La8CSe4S3 in R-3m
functional: r2SCAN+rVV10
electrons per atom (filled shells, La 5d): 2.0
electrons per atom (filled shells, La 4f): 0.2
band centre from the Fermi level (filled shells, La 4f): -2.46 eV
electrons per atom (filled shells, C 2p): 3.1
band centre from the Fermi level (filled shells, C 2p): -1.77 eV
electrons per atom (filled shells, Se 4p): 4.5

C32H30Cl4N4O4 in P-1
functional: r2SCAN+rVV10
electrons per atom (filled shells, N 2p): 3.2
band centre from the valence band top (filled shells, N 2p): -4.57 eV
electrons per atom (filled shells, Cl 3p): 5.1
band centre from the valence band top (filled shells, Cl 3p): -3.21 eV

KNaSnBr6 in P-31c
functional: r2SCAN+rVV10
electrons per atom (filled shells, K 3p): 6.0
band centre from the valence band top (filled shells, K 3p): -11.77 eV
electrons per atom (filled shells, Sn 5s): 1.2
band centre from the valence band top (filled shells, Sn 5s): -7.14 eV
electrons per atom (filled shells, Sn 5p): 1.9
electrons per atom (filled shells, Br 4p): 5.5

CaPdGa3 in Cmcm
functional: r2SCAN meta-GGA
electrons per atom (filled shells, Pd 4d): 9.3
band centre from the Fermi level (filled shells, Pd 4d): -3.55 eV
electrons per atom (filled shells, Ga 4s): 1.1
band centre from the Fermi level (filled shells, Ga 4s): -6.39 eV
electrons per atom (filled shells, Ga 4p): 2.3
band centre from the Fermi level (filled shells, Ga 4p): -3.20 eV

V4IrGaC2 in P-6m2
functional: r2SCAN meta-GGA
electrons per atom (filled shells, Ga 4p): 2.3
band centre from the Fermi level (filled shells, Ga 4p): -3.67 eV
electrons per atom (filled shells, C 2p): 3.3
band centre from the Fermi level (filled shells, C 2p): -4.76 eV

Pu7PBr12 in R-3
functional: r2SCAN+U
electrons per atom (filled shells, Pu 6d): 1.6
electrons per atom (filled shells, Pu 5f): 5.6
band centre from the Fermi level (filled shells, Pu 5f): -1.18 eV
electrons per atom (filled shells, P 3p): 3.6
band centre from the Fermi level (filled shells, P 3p): -3.03 eV
electrons per atom (filled shells, Br 4p): 5.2

ZrSCl3 in P2/c
functional: r2SCAN+rVV10
electrons per atom (filled shells, Zr 4d): 2.5
electrons per atom (filled shells, S 3p): 4.2
band centre from the valence band top (filled shells, S 3p): -2.75 eV
electrons per atom (filled shells, Cl 3p): 5.4
band centre from the valence band top (filled shells, Cl 3p): -2.73 eV

Ti2Nb4Ge5 in Ibam
functional: r2SCAN meta-GGA
electrons per atom (filled shells, Ti 3d): 3.0
band centre from the Fermi level (filled shells, Ti 3d): -1.85 eV
electrons per atom (filled shells, Nb 4d): 4.3
band centre from the Fermi level (filled shells, Nb 4d): -2.47 eV
electrons per atom (filled shells, Ge 4s): 1.3
band centre from the Fermi level (filled shells, Ge 4s): -9.38 eV